According to r2SCAN, MgGeB2O6 in C2/c has a highest phonon frequency of 1252 cm-1, a highest longitudinal phonon frequency at gamma of 1238 cm-1, a mean phonon frequency of 565 cm-1, a Debye temperature of the mean phonon frequency of 1083 K, a widest phonon gap of 0 cm-1 and a zero point energy of 105.0 meV/atom.
At the r2SCAN level, BeCd₃TeSe₃ in R3m, rhombohedral shows a hole mass (harmonic mean over directions) of 0.361 m_e, a highest zone-centre vibration of the computed cell of 406.0 cm⁻¹ and an energy of mixing from BeCd3Se4 and BeCd3Te4 in the P-43m structure of 13.99 meV/atom.
At the r2SCAN level, CsSmMo₂O₈ in P3̄m1, trigonal shows a distance to the next valence band of 0.00 eV.
At the r2SCAN level, Ag₅(PO₄)Se in P4/nmm, tetragonal shows a field gradient Vzz (Se) of 7.35 ×10²¹ V/m² and a field gradient's asymmetry (Se) of 0.00.
According to r²SCAN+rVV10, recoil-free γ-ray resonance absorption by antimony-121 in BiSb₂Te₄ in R3̄m, rhombohedral has an isomer shift against InSb (Sb) of -5.54 mm/s, a quadrupole coupling (Sb) of 2.76 mm/s, a field gradient Vzz (Sb) of -6.30 ×10²¹ V/m² and a field gradient's asymmetry (Sb) of 0.00.
According to r²SCAN+rVV10, a neutral Cd vacancy in HgCd₂Te₂Se in Cmc2₁, orthorhombic has a change of the net moment by a vacancy of 0.00 μB.
At the r2SCAN level, Y₅ScIn₃ in P6̄2m, hexagonal shows a site moments (Sc) of 0.54 μB.
According to r²SCAN+rVV10, 46.6SiO₂–22.7Al₂O₃–30.7CaO glass (mol%) (remark: a learned potential made the glass) has a density of 2.71 g/cm³.
According to r²SCAN + spin-orbit coupling, SeS₂ (selenium disulfide) in C2, monoclinic has a undoped Seebeck coefficient (best conducting, 900 K) of 133 μV/K, a undoped Seebeck coefficient (second, 900 K) of 354 μV/K and a undoped Seebeck coefficient (third, 900 K) of 387 μV/K.
At the r²SCAN+U level, BiCrGeO5 in P-1 shows an electron mass (at 12° from [10−1]) of 0.58 m_e, an electron mass (at 21° from the normal to the bc plane) of 0.68 m_e and an electron mass (at 10° from b) of 1.3 m_e.
At the r2SCAN level, Ba₄EuPt₃O₁₂ in C2/m, monoclinic shows a sizes of spin moments (with spin-orbit coupling, Eu) of 5.83 μB and a net spin moment (with spin-orbit coupling) of 5.14 μB per formula unit.
According to PBEsol, Y4N2STe2 in C2/m (+1.6% uniaxial strain along [001]) has an energy relative to the unstrained cell of 0.579 meV/atom and a uniaxial stress, positive in tension of 0.584 GPa.
At the LDA level, Ti₃Al (trititanium aluminide) in Pm3̄n, cubic (on the lattice of V3Al) shows a density of states within about 0.2 eV of the Fermi level of 1.159 states/eV per atom.
According to r2SCAN, Zr₄PdAl in I422, tetragonal has a permittivity at 633 nm (ε1) of -6.1 and a permittivity at 633 nm (ε2) of 19.
According to PET-MAD-S 1.6 (machine-learned potential), a CaPtSiGe₂(100) slab in I4mm, tetragonal (13.1 Å film) has a surface energy of 0.87 J/m².
At the r²SCAN+U level, MgCrO₃ in P1̄, triclinic shows an other spins edge below the valence band top of 1.24 eV and an other spins edge above the conduction band bottom of 1.56 eV.
According to r2SCAN, Ca₂Ni₇GaP₃ in I4̄m2, tetragonal has a permittivity at 633 nm (ε1) of -4.3 and a permittivity at 633 nm (ε2) of 15.
According to r2SCAN, Cs₂Pd(BrO₃)₆ in R3̄, rhombohedral has an energy of formation of -0.15 eV per atom.
At the r2SCAN level, BiAuOS in C2/m shows a states at Fermi level with spin-orbit coupling of 0.02 per eV per atom.
At the r²SCAN+rVV10 level, Rb3CeBi2Te6 in C2/m shows an energy above hull of 6 meV/atom, a cohesive energy of 3.28 eV/atom, a density of 5.63 g/cm³ and a formation energy with spin-orbit coupling of -0.987 eV/atom.
According to r2SCAN, TlBiP2S7 in P21/c has an electron density of states mass of 3.7 m_e, an effective density of conduction states at 300 K of 1.8e+20 per cm³, a distance to the next conduction band of 0.00 eV, a hole mass of 1.3 m_e, a hole density of states mass of 1.4 m_e and an effective density of valence states at 300 K of 4.2e+19 per cm³.
According to r²SCAN+rVV10, TlHg₂PdBr₈ in P1̄, triclinic has a sizes of spin moments (with spin-orbit coupling, Tl) of 0.17 μB.
According to r²SCAN+rVV10 shifted to the HSE06 gap, UO₂Br₂·3H₂O in P2₁/c, monoclinic has a refractive index at 589 nm (at 6° from a) of 1.80, a refractive index at 589 nm (along b) of 1.81 and a refractive index at 589 nm (nearly perpendicular to the ab plane) of 1.85.
According to PET-MAD-S 1.6 (machine-learned potential), Cd₆Se₂TeS₃ in P1, triclinic has a lowest optical phonon at the zone centre (negative if imaginary) of 34.96 cm⁻¹.
At the r²SCAN+U+rVV10 level, CsPuVI₆ in P312, trigonal shows a distance to the next valence band of its spin of 0.09 eV and a distance to the valence top of the other spin of 0.99 eV.
At the r2SCAN level, Sr6ScGa(BO3)6 in R-3 shows a bulk modulus of 97 GPa.
At the r²SCAN+U level, KFe(NO3)(PO4) in P-1 shows a Neel temperature of 12 K, a mean field temperature of 42 K, a Curie Weiss temperature of -57 K, a magnon bandwidth of 4.6 meV, a fastest magnon speed of 2.9 km/s and a slowest magnon speed of 0.33 km/s.
According to r2SCAN, Ta₂Ni₃Ru₃ in Pmmm, orthorhombic has a volume of 13.3 Å³ per atom.
At the r2SCAN level, FrNaPbF₆ in P312, trigonal shows a mean electron mass of 1.20 electron masses.
At the r²SCAN+rVV10 level, MoSe₂ (molybdenum diselenide) in P6̄m2, hexagonal shows a mean Bader basin volume (Mo) of 13.8 Å³ and a mean Bader basin volume (Se) of 26.9 Å³.
According to r²SCAN+rVV10, Cu3Pt3Te8 in R-3m has a mean Bader charge (Cu) of 0.21 e, a mean Bader charge (Pt) of -0.38 e and a mean Bader charge (Te) of 0.06 e.
According to PBEsol, In2O3 in C2/m (remark: doubtful) has a static permittivity of 23.4.